Computed values

SrB4S7 [Pmn21] / DFT (r2SCAN) / calculated smallest direct gap 3.23 eV
Cu4TlSe3 [P4/mmm] / DFT (r2SCAN) / bulk resistivity at room temperature 67 μΩ·cm
WPa2NaO8 [Cmmm] / DFT (r2SCAN) / CBM effective mass 6.40 m₀
Au8Ag2Ta [Immm] / DFT (r2SCAN) / Vzz(Ta) 9.19 ×10²¹ V/m² / EFG asymmetry parameter η at the Ta site 0.71 / magnitude of the Ta quadrupole coupling constant 704 MHz / highest zero-field quadrupole resonance frequency of the Ta nuclei 143 MHz / Vzz(Ag) -4.11 ×10²¹ V/m²
W3Sr [P-3m1] / DFT (r2SCAN) (remark: the magnetic order is undecided) / maximum atomic magnetic moment μ_max 0.07 μB / magnitude of the spin polarisation of the Fermi-level density of states 18 %
C14H24CuN2O10S4 [P-1] / r2SCAN+rVV10 / avg. Bader vol. (N) 12.4 Å3 / avg. Bader vol. (H) 5.3 Å3 / avg. Bader vol. (Cu) 9.6 Å3 / avg. Bader vol. (C) 10.4 Å3 / avg. Bader vol. (O) 17.3 Å3 / avg. Bader vol. (S) 10.5 Å3
InGa2Te3 [C2/m] / r2SCAN+rVV10 / layer thickness z_max − z_min from atomic coordinates 5.77 angstrom / bulk interlayer spacing 7.76 angstrom / nearest atom-pair distance across the interlayer gap 3.97 angstrom
CeLaO2Te [I4mm] / DFT (r2SCAN) / local magnetic moment on Ce 0.92 μB
In2Mg6Ba [P4/mmm] / DFT (r2SCAN) / elastic stiffness C11 77.0 GPa / elastic stiffness C12 5.1 GPa / elastic stiffness C13 31.8 GPa / elastic stiffness C33 42.4 GPa / elastic stiffness C44 33.7 GPa / elastic stiffness C66 20.2 GPa
CaAu2Zn9 [I41/amd] / DFT (r2SCAN) / real part of the dielectric function at 633 nm -15 / Im(ε) at 633 nm 26
AlNaTe2 [I4/mcm] / an optimally tuned hybrid (PBE-based, with a spin-orbit correction) / calculated smallest vertical gap minus fundamental gap at the optimally tuned hybrid level 0.13 eV
kesterite SnZnCu2S4 / HSE06 with spin–orbit coupling / 900 K conductivity-to-relaxation-time ratio (undoped) 0.0019 ×10¹⁸ per Ω m s
Fe2Ra3O6 [I4/mmm] / r2SCAN+U / Vzz(Fe) 1.31 ×10²¹ V/m² / EFG asymmetry parameter η at the Fe site 0.01
CdHgS2 [P-4m2], temperature: 300 / r2SCAN+rVV10 / lattice thermal conductivity κL in the c direction at 300 K from the phonon BTE with the r2SCAN functional 0.70 W/m-K
Ti2CoAg [P4/mmm] / r2SCAN with spin–orbit coupling / spin magnetization 0.39 T
Ni2Sc2O7 [Fd-3m], Pd_Ni center, 1 in 8 / N12 (remark: doubtful: it includes the strain energy of another functional's geometry) / ΔE_sub 0.9 eV
Os2Sc [Fd-3m] / r2SCAN+rVV10 / bulk modulus B 255 GPa
Fe3CrAs4 [Pm] / DFT (r2SCAN) / Cr 3d partial density of states at the Fermi level per eV per Cr atom 0.69 / Fe 3d partial density of states at the Fermi level per eV per Fe atom 0.76 / As 4s partial density of states at the Fermi level per eV per As atom 0.027 / As 4p partial density of states at the Fermi level per eV per As atom 0.22
GaLaSi2 [P-3m1] / DFT (r2SCAN) / magnitude of the Ga quadrupole coupling constant 4.70 MHz / highest zero-field quadrupole resonance frequency of the Ga nuclei 2.35 MHz
NASICON-type AgSn2P3O12, holes / r2SCAN with spin–orbit coupling (remark: The holes are so heavy that they may hop rather than move in bands, which the calculation assumes) / largest ratio of power factor to scattering time at 300 K 4.2 ×10¹⁰ W/(m K² s) / largest ratio of power factor to scattering time at 600 K 4.0 ×10¹⁰ W/(m K² s) / largest ratio of power factor to scattering time at 900 K 3.3 ×10¹⁰ W/(m K² s)
BaNi2P2O8 [R-3], at 600 K / r2SCAN+U / lattice thermal conductivity (kL) 2.6 W/m-K / lattice contribution to thermal conductivity in the isotopically pure limit 2.6 W/m-K / lattice thermal conductivity κL for 100 nm grains 2.3 W/m-K / thermal diffusivity due to phonons 0.87 mm²/s / constant-volume volumetric heat capacity ρc_v 3.03 MJ/(m³ K) / heat-capacity-weighted anharmonic linewidth (% of frequency) 3.6
InFe2Zr [P4/mmm] / MS0 (remark: doubtful) / formation enthalpy -0.1 eV/atom
NiCo5 [Amm2] / DFT (r2SCAN) (remark: metallic, and in good metals electrons carry most of the heat) / electronic thermal conductivity at 300 K from the Wiedemann–Franz law (PBEsol) 280 W/m-K / Pugh's ratio B/G 2.51 / longitudinal wave velocity 6.14 km/s / shear wave velocity 3.13 km/s / average sound velocity 3.51 km/s / Debye temperature θD 476 K / κph,min 1.4 W/m-K
Rb3NbTeS3 [Pnma] / hybrid DFT (HSE06) / calculated smallest direct gap 2.98 eV